First-principles data

compound	space group	theory	remark	result
hexagonal hafnium diboride	-	r²SCAN	-	cell volume V (Z = 1) 29.58 Å³
monoclinic GeNi3PtSi3	Pm	PET-OMat-S (machine-learned potential)	-	cell volume 106.8 Å³; number of formula units Z 1
HfZr4S10	R-3m	GGA-PBEsol	doubtful: it relaxed to a cell whose proportions differ from the given one's by over 8%	volume of the conventional unit cell (hexagonal axes) 878.7 Å³; number of formula units Z 3
monoclinic C4MoTaTi2	Cm	PET-OMAD-S (machine-learned potential)	-	cell volume 163.5 Å³; number of atoms in the cell 16
orthorhombic GaInTe5	Cmc2_1	r2SCAN+D3(BJ)	-	conventional cell volume 942.5 Å³; number of atoms in the cell 28
orthorhombic AlGa2N4Y	Pmm2	r²SCAN	-	unit cell volume 100.4 Å³; number of formula units Z 1; volume per atom 12.55 Å³
SnO2	R32	GGA-PBE	-	unit cell volume (hexagonal axes, 27 atoms) 728.6 Å³
rhombohedral Ga4InP5	R3m	GGA-PBEsol	-	conventional cell volume (hexagonal axes) 633.9 Å³; number of atoms in the cell 30
cubic Nb3Rh	Fm-3m	r²SCAN	-	unit cell volume (16 atoms) 267.4 Å³
Ca6La6NiGe11	P21/m	r²SCAN	-	cell volume V 1232 Å³; number of atoms in the cell 48
cubic Cu4RuTa	F-43m	r²SCAN	-	cell volume 301.0 Å³; number of atoms in the cell 24
monoclinic PbRbTe3Tl3	C2/m	r2SCAN+rVV10	-	cell volume V (Z = 4) 1082 Å³
orthorhombic TaSi2 (tantalum disilicide)	Cmcm	r2SCAN+SOC	-	conventional cell volume 178.9 Å³; number of formula units Z 4; volume per atom 14.91 Å³
orthorhombic Rh3Ta2	Fdd2	PET-MAD-S 1.6 (machine-learned potential)	-	volume of the unit cell (40 atoms) 616.6 Å³
tetragonal GaNa2S4Sc	I-4	r2SCAN+D3(BJ)	-	volume of the unit cell (Z = 2) 383.5 Å³
orthorhombic Al5As4N	Imm2	HSE06	-	volume of the conventional unit cell (20 atoms) 394.8 Å³
tetragonal CaNiRhSi2	I-4m2	HSE06	-	unit cell volume (Z = 2) 157.4 Å³
monoclinic Sb2SeSn2Te4	Cm	r²SCAN	-	conventional cell volume 600.9 Å³; number of formula units Z 2
tetragonal AlCu2InNi2Ti2	P-4m2	PET-OMat-S (machine-learned potential)	-	volume of the unit cell 111.3 Å³; number of atoms in the cell 8
A15 PtV3	-	GGA-PBEsol	-	volume of the conventional unit cell 107.4 Å³; number of atoms in the cell 8
BaCdSi	P63/mmc	r²SCAN	-	cell volume V 179.2 Å³; number of formula units Z 2; volume per atom 29.87 Å³
cubic CoIrMgSn	F-43m	r²SCAN	-	volume of the conventional unit cell 245.0 Å³; number of formula units Z 4
tetragonal Ni15PdZn4	P4/mmm	r²SCAN	-	unit cell volume 223.0 Å³; number of atoms in the cell 20; volume per atom 11.15 Å³
cubic CuGeLi2	F-43m	GGA-PBE	-	cell volume V 212.5 Å³; number of formula units Z 4